DFT results

At the r²SCAN + spin-orbit coupling level, electrons in Bi2Cu2O2TeSe in P4mm (remark: The undoped crystal's own electrons and holes change the coefficient by 10 μV/K or more up to 10¹⁹ per cm³ at 300 K, up to 10²⁰ at 600 K and up to 10²⁰ at 900 K, and the second set's often at heavier doping and lower temperature too. Those values, of which some even have their sign reversed, hang on the gap, and on giving electrons and holes the same relaxation time. r2SCAN can close a real gap. HSE06 gives these bands a gap of 0.24 eV) shows a Seebeck coefficient at 900 K and a carrier concentration of 1e+18 cm⁻³ of -16 μV/K, a Seebeck coefficient at 900 K and a carrier concentration of 1e+19 cm⁻³ of -21 μV/K, a Seebeck coefficient at 900 K and a carrier concentration of 1e+20 cm⁻³ of -65 μV/K and a Seebeck coefficient at 900 K and a carrier concentration of 1e+21 cm⁻³ of -99 μV/K.
At the r²SCAN level, Sr2CoCuN in P4/mmm shows a mean Bader atomic volume of strontium of 19.1 Å^3, a mean Bader atomic volume of cobalt of 19.7 Å^3, a mean Bader atomic volume of copper of 29.8 Å^3 and a mean Bader atomic volume of nitrogen of 14.2 Å^3.
At the r²SCAN+rVV10 level, Ba₂GaInN in #11 shows a reflectance at 450 nm of 34 %, a reflectance at 550 nm of 38 %, a reflectance at 633 nm of 35 % and a reflectance at 650 nm of 37 %.
At the r²SCAN with HSE06 band edges level, ZrNi₂Ga deposited on InAs(001) (remark: this method failed its lab check) shows a φBn of -0.60 eV and a φBp of 0.84 eV.
At the r²SCAN level, Zr3Au4Zn4 in Immm shows a ρλ figure of merit along the worst transport axis of 59.3 ×10⁻¹⁶ Ω m².
According to HISS, Ge₂O₆Sn in #46 has a calculated band gap of 5.41 eV.
According to r²SCAN, Ag₄Ca₂Mg₃ in #64 has an imaginary part of the interband dielectric function at 3 eV of 2.5 and an imaginary part of the interband dielectric function at 5 eV of 3.6.
At the r²SCAN level, Ru₂SiZn in #63 shows a Ru–Si nearest-neighbor distance of 2.47 Å and a Ru–Zn nearest-neighbor distance of 2.56 Å.
According to r²SCAN, an isolated Cu impurity in GaPtTh in #189 (remark: it replaces Ga) has an E_sol at the solubility limit of 0.20 eV and a change in volume on solute incorporation of -2.6 Å³ per solute atom.
According to PBEsol+DMFT, MnRu₄Sn₃ in #139 has a largest persistent d-electron local moment in the paramagnet of 3.698 μB and a largest instantaneous d-electron local moment of 3.842 μB.
At the PBEsol+DMFT level, a sheet of NbCrS5 in P21/m (2 layers) shows a largest persistent d-electron local moment in the paramagnet of 2.869 μB and a largest instantaneous d-electron local moment of 3.154 μB.
At the r²SCAN level, Ba₂CuHgO₅Tl in #107 shows a Hg–O nearest-neighbor distance of 1.97 Å, a Cu–O nearest-neighbor distance of 1.98 Å, a Tl–O nearest-neighbor distance of 2.25 Å and a Ba–O nearest-neighbor distance of 2.70 Å.